Calculations on alpha-MgCl2 (space group R-3m) with PET-MAD-S 1.6+D3(BJ) (machine-learned potential) yield a cell volume V (hexagonal axes, 9 atoms) of 199.2 Å³.
With PET-OMat-S (machine-learned potential), we obtain for L11 AgPt a cell volume V (hexagonal axes, Z = 3) of 98.36 Å³.